formula; symmetry; functional; result
Al₃Hf₂Ge₂; C2/m, #12; DFT (r2SCAN); (ρλ)_max (worst transport axis) 29.1 ×10⁻¹⁶ Ω m²
Zn₄PdHf; P6/mmm, #191; DFT (r2SCAN); (ρλ)_max (worst transport axis) 18.4 ×10⁻¹⁶ Ω m²
IrRh₄Cr; Cmmm, #65; DFT (r2SCAN); "(ρλ)_max (worst transport axis) 7.77 ×10⁻¹⁶ Ω m²; transport spin polarisation 38 %"
Co₃Si; P6₃/mmc, #194; DFT (r2SCAN); "(ρλ)_max (worst transport axis) 14.9 ×10⁻¹⁶ Ω m²; transport spin polarisation 72 %"
Bi₂Pd₈Sc; Immm, #71; DFT (r2SCAN); (ρλ)_max (worst transport axis) 29.1 ×10⁻¹⁶ Ω m²
Fe2Ni5Ir; Pbam; DFT (r2SCAN); "(ρλ)_max (worst transport axis) 15.3 ×10⁻¹⁶ Ω m²; transport spin polarisation 64 %"
Ni₄Ti₂ZrAs₄; Pm, #6; DFT (r2SCAN); (ρλ)_max (worst transport axis) 163 ×10⁻¹⁶ Ω m²
CoTiY; P4/nmm, #129; DFT (r2SCAN); (ρλ)_max (worst transport axis) 11.9 ×10⁻¹⁶ Ω m²
ScY₂Te₄; C2/m, #12; r2SCAN+rVV10; (ρλ)_max (worst transport axis) 548 ×10⁻¹⁶ Ω m²
Pd₂Rh₅Ru; I4/mmm, #139; DFT (r2SCAN); (ρλ)_max (worst transport axis) 7.48 ×10⁻¹⁶ Ω m²
CaPtAg; Imma; DFT (r2SCAN); (ρλ)_max (worst transport axis) 20.0 ×10⁻¹⁶ Ω m²
Pd₆CrMg; P4/mmm, #123; DFT (r2SCAN); (ρλ)_max (worst transport axis) 14.8 ×10⁻¹⁶ Ω m²
GaCuMn; P6̄2m, #189; DFT (r2SCAN); (ρλ)_max (worst transport axis) 27.9 ×10⁻¹⁶ Ω m²
Ba2Pd2Ga; R-3m; r2SCAN+rVV10; "(ρλ)_max (worst transport axis) 56.5 ×10⁻¹⁶ Ω m²; transport spin polarisation 5 %"
RuMg₂Ca; Cmcm, #63; DFT (r2SCAN); (ρλ)_max (worst transport axis) 24.3 ×10⁻¹⁶ Ω m²
Au₅Hf; C2/m, #12; DFT (r2SCAN); (ρλ)_max (worst transport axis) 16.5 ×10⁻¹⁶ Ω m²
Zn₂Rh₄CoHf; P4/mmm, #123; DFT (r2SCAN); (ρλ)_max (worst transport axis) 37.3 ×10⁻¹⁶ Ω m²
Mo₄W₅Ta₄; C2/m, #12; DFT (r2SCAN); (ρλ)_max (worst transport axis) 11.8 ×10⁻¹⁶ Ω m²
GaAu₆Y₂; P3̄m1, #164; DFT (r2SCAN); (ρλ)_max (worst transport axis) 18.4 ×10⁻¹⁶ Ω m²
YPdPt2Ga2; P-3m1; DFT (r2SCAN); (ρλ)_max (worst transport axis) 20.2 ×10⁻¹⁶ Ω m²
ZnAu₃Cu₄; Immm, #71; DFT (r2SCAN); (ρλ)_max (worst transport axis) 9.95 ×10⁻¹⁶ Ω m²
SnNbTiC; P3̄m1, #164; DFT (r2SCAN); (ρλ)_max (worst transport axis) 44.6 ×10⁻¹⁶ Ω m²
SrZnP2; Pnma; DFT (r2SCAN); (ρλ)_max (worst transport axis) 728 ×10⁻¹⁶ Ω m²
GaZn₂La₈; C2/m, #12; DFT (r2SCAN); (ρλ)_max (worst transport axis) 28.3 ×10⁻¹⁶ Ω m²
Co₅MoTi₆; Immm, #71; DFT (r2SCAN); "(ρλ)_max (worst transport axis) 17.3 ×10⁻¹⁶ Ω m²; transport spin polarisation 25 %"
Nb₂MnCaN₄; Cmcm, #63; DFT (r2SCAN); (ρλ)_max (worst transport axis) 577 ×10⁻¹⁶ Ω m²
GaAu₂MgBa; I4̄m2, #119; DFT (r2SCAN); (ρλ)_max (worst transport axis) 28.9 ×10⁻¹⁶ Ω m²
TlMo6S8; R-3; DFT (r2SCAN); (ρλ)_max (worst transport axis) 42.7 ×10⁻¹⁶ Ω m²
Hf₅Ge₃P; P6₃/mcm, #193; DFT (r2SCAN); (ρλ)_max (worst transport axis) 30.6 ×10⁻¹⁶ Ω m²
Ir₂MnZr; P4/mmm, #123; DFT (r2SCAN); (ρλ)_max (worst transport axis) 19.8 ×10⁻¹⁶ Ω m²
SnInLa₄N; Cmcm, #63; DFT (r2SCAN); (ρλ)_max (worst transport axis) 62.8 ×10⁻¹⁶ Ω m²
Ga₂Zn₃Y₃; Cmcm, #63; DFT (r2SCAN); (ρλ)_max (worst transport axis) 44.1 ×10⁻¹⁶ Ω m²